{"compound": "tetragonal GaGe₂Si", "space_group": "I4̄2d", "method": "r2SCAN", "plasma energy ħω_p [eV]": 4.69, "√⟨v_F²⟩ [×10⁵ m/s]": 6.06, "electrical resistivity times electron MFP [×10⁻¹⁶ Ω m²]": 15.7, "minimum plasma energy ħω_p [eV]": 4.54, "maximum plasma frequency [eV]": 4.99, "resistivity scaling figure of merit ρλ for the best axis [×10⁻¹⁶ Ω m²]": 14.5}